First-principles data

1. ThNiRhGa2(001) surface (P4/nmm, No. 129): RPBE adsorption energy of atomic carbon at the GGA-RPBE level 2.71 eV
2. Na4RuIr3Ge4 (P-4m2): DFT (r2SCAN) net magnetization 0.00 Bohr magnetons per atom
3. La4Zn5P (P-1, No. 2): DFT (r2SCAN) mass density 6.19 g/cc, energy above the convex hull of competing phases 27 meV per atom, energy of cohesion 3.29 eV per atom, electronic density of states at the Fermi level N(EF) 0.77 per eV per atom
4. CaNi2B2 (C2/c, No. 15): DFT (r2SCAN) bare Drude plasma energy 2.54 eV, smallest principal value of unscreened ħω_p 1.48 eV, lowest plasmon energy 16.06 eV, localized surface plasmon resonance quality factor −ε1/ε2 at 633 nm 0.05, solar absorptance at zero transmittance 43 %, luminous transmittance T_lum for a 10 nm thin film 29 %
5. RbGdNiO3 (Cmcm, No. 63): r2SCAN+U spacing between the uppermost valence band and the next one of like spin 0.04 eV
6. FeSi (Pm-3m, No. 221): PBEsol+DMFT maximum PM-phase persistent d-shell moment 0.099 μ_B, largest unscreened (instantaneous) d-shell local moment 1.554 μ_B, quasiparticle mass enhancement 1.310
7. AuPbTeF (P4/nmm, No. 129): DFT (PBEsol) (remark: without LO-TO splitting) ω_max(Γ) 213 1/cm
8. polar orthorhombic HfO2, chromium diffusing interstitially, charge state 0, unpaired electrons: 2: hybrid DFT (HSE06) (remark: If the spin changes on the way, to 4 unpaired electrons, the barrier in r2SCAN could be as low as 1.75 eV; If the spin changes on the way, to 4 unpaired electrons, the barrier in HSE06 could be as low as 1.60 eV; this method missed its lab check) [0 0 1] migration barrier 2.28 eV
9. CoV2O6 (C2/c): r2SCAN+U conduction-band effective mass at 17° from the c axis 3.4 m_0, effective electron mass at 17° to the a* axis 8.0 m_0, electron effective mass along b 11 m_0
10. MnCoSn4 (I422, No. 97): DFT (r2SCAN) largest sphere-integrated spin magnetic moment 3.27 μ_B
11. YNiHgGe2 (I-4m2), +2.25% biaxial strain in the (001) plane: DFT (PBEsol) electronic DOS in a window of about ±0.2 eV centered on the Fermi energy 0.276 states/eV per atom, strain-induced change in total energy 7.358 meV per atom, average in-plane stress (tensile positive) 2.624 GPa
12. Ca3GaO(110) surface (Pm-3m, No. 221), terminated by 2 Ca over CaGaO: DFT (r2SCAN) workfunction 2.75 eV
13. Ga3AsSe3 (Cm, No. 8), p-type transport: r2SCAN + spin-orbit coupling (remark: The undoped crystal's own electrons and holes change the coefficient by 10 μV/K or more up to 10¹⁸ per cm³ at 900 K, and the second set's often at heavier doping and lower temperature too. Those values hang on the gap, and on giving electrons and holes the same relaxation time. r2SCAN usually makes a gap too narrow. HSE06 gives these bands a gap of 1.31 eV) largest ratio of power factor to scattering time at 300 K 15 ×10¹⁰ W/(m K² s), largest ratio of power factor to scattering time at 600 K 26 ×10¹⁰ W/(m K² s), largest ratio of power factor to scattering time at 900 K 32 ×10¹⁰ W/(m K² s)
14. Zr3NiC (Cmcm): DFT (r2SCAN) electric field gradient Vzz at Ni 4.72 ×10²¹ V/m², asymmetry parameter η of the Ni EFG tensor 0.81, magnitude of the Ni quadrupole coupling constant 18.5 MHz, highest nuclear quadrupole resonance frequency of nickel 10.2 MHz, electric field gradient Vzz at C 0.56 ×10²¹ V/m², asymmetry parameter η of the C EFG tensor 0.01
15. Ir5Ni3 (I-4m2, No. 119), -2.4% biaxial strain in the (001) plane, other dimensions held: r2SCAN+rVV10 calculated E_gap 0.00 eV
16. GaAl5P4As2 (Cm, No. 8), +2% biaxial strain in the (001) plane: PET-OMAD-S+D3(BJ) (machine-learned potential) volume per atom 21.1 Å3/atom
17. La12Co5S (C2/m, No. 12): r2SCAN+rVV10 volume per atom 30.0 Å3/atom
18. B20 CoGe: DFT (r2SCAN) one-dimensional rms displacement of Co atoms at 298 K 0.071 angstrom, one-dimensional rms displacement of Ge atoms at 298 K 0.069 angstrom
19. CsInTe2 (I-4m2, No. 119): PET-OMat-S (machine-learned potential) bulk modulus B0 19 GPa
20. GdBiSe3 (R3m, No. 160): r2SCAN+rVV10 in-plane (ab) hole effective mass 1.1 m_0, hole effective mass along c 0.65 m_0
21. RhAuBi6 (C2/m, No. 12): r2SCAN+rVV10 density of states at the Fermi level with spin-orbit coupling 0.53 per eV per atom
22. ZnSc2O (R3m): hybrid DFT (HSE06) calculated E_gap 0.00 eV
23. NaLi2YAs2 (P-3m1, No. 164): r2SCAN shifted to the HSE06 gap calculated onset–gap separation (E_onset − E_gap) 1.12 eV, photon energy hν at the 10 per micron onset of direct absorption 2.05 eV, linear absorption coefficient (direct transitions, 589 nm) 16 per μm, photovoltaic efficiency limit of a 0.5 μm film from direct optical transitions 7.4 %
24. XeF3 (P2_1/c, No. 14): hybrid DFT (HSE06) calculated E_gap 4.68 eV
25. ZrFe5B2 (Immm, No. 71): DFT (r2SCAN) L* value 81, colour parameter a* 0.00, colour coordinate b* 5, CIELAB chroma C* 5
26. SrYAlSe4 (P2_1/m, No. 11): r2SCAN+rVV10 energy above hull (E_hull) 72 meV per atom, energy of cohesion 4.78 eV per atom, mass density 4.68 g/cc
27. YRe2SiC (Cmcm): DFT (r2SCAN) net magnetization 0.00 Bohr magnetons per atom
28. Cd3TeS2 (Fdd2), Co on Cd's site, site 16b at 0.02 0.08 0.51, in the growth that favours it most: r2SCAN+rVV10 with HSE06 band edges (remark: further charges may be stable) energy of formation for net charge +2 with the electron chemical potential at the VBM 0.96 eV, energy of formation for net charge +1 with the electron chemical potential at the VBM 0.30 eV, energy of formation for net charge 0 with the electron chemical potential at the VBM 0.27 eV, energy of formation for net charge -1 with the electron chemical potential at the VBM 2.19 eV
29. Ca2Tl3Al (Cm, No. 8): DFT (r2SCAN) lowest zone-center optical phonon frequency (negative if imaginary) 30.92 1/cm
30. CsFeF4 (Pmma, No. 51): r2SCAN+U density-of-states mass of conduction electrons 31 m_0, electron effective density of states (Nc) at 300 K 4.3e+21 cm^-3, gap to the next-higher conduction band in the same spin channel 0.00 eV, hole eff. mass 5.4 m_0, m*_DOS,h 11 m_0, NV (300 K) 8.7e+20 cm^-3
31. Y2Pd9Sn (P4/mmm, No. 123): DFT (r2SCAN) per-atom electron population of the occupied Y(4d) states 2.0, yttrium 4d band centre (filled states only, Fermi level at zero) -2.76 eV, per-atom electron population of the occupied Pd(4d) states 9.4, palladium 4d band centre (filled states only, Fermi level at zero) -2.64 eV, per-atom electron population of the occupied Sn(5s) states 1.4, tin 5s band centre (filled states only, Fermi level at zero) -7.56 eV
32. Cs2KCeCl6 (Fm-3m): r2SCAN+U shifted to the HSE06 gap photon energy hν at the 10 per micron onset of direct absorption 8.03 eV, linear absorption coefficient (direct transitions, 589 nm) 0.00 per μm, photovoltaic efficiency limit of a 0.5 μm film from direct optical transitions 0.0 %